Th3P4-type La3S4, spin-orbit: if heavy by r²SCAN with the coupling to phonons -> Sommerfeld coefficient γ (r2SCAN, SOC-corrected where applicable) 48.77 mJ/(mol K²)
4H-SiC, Fe on the Si site (FeSi) by r²SCAN, against HSE06's band edges -> position of the defect's donor level below E_CBM 2.22 eV, acceptor ionisation energy (EA − EV) 1.43 eV, deepest defect level measured from the nearest band edge 1.43 eV
Al3Mo4Ti in I4/mmm, on the lattice of TiCu4Al3 by DFT (r2SCAN) -> frequency of the lowest Γ-point optical mode (negative values denote imaginary frequencies) -67.31 1/cm
wurtzite-derived Zn2PN3, -1% biaxial strain in the (010) plane by DFT (r2SCAN) -> longest N bond length in the first coordination shell 1.711 angstrom, ε⊥ (normal to the (010) plane) 0.758 %
HgCsTe in Immm by r²SCAN+rVV10 -> average Cs Bader charge 0.76 e, average Hg Bader charge -0.03 e, average Te Bader charge -0.73 e
Sn3AsO4F3 in R3 by DFT (r2SCAN) -> bulk modulus B0 15 GPa
Y4BiTe3 in I4/mmm, (100) surface, 9.2 Å film by HSE12s -> work function φ 2.9 eV
BaK5I6 in C2/m by r²SCAN+rVV10 -> volume 43 Å3/atom